Calculated properties

Task: estimate the r²SCAN+rVV10 result for CoTa₂Se₆ (space group P1̄).
Answer: elastic modulus c45 -2.4 GPa, elastic modulus c46 1.1 GPa and elastic modulus c56 -5.1 GPa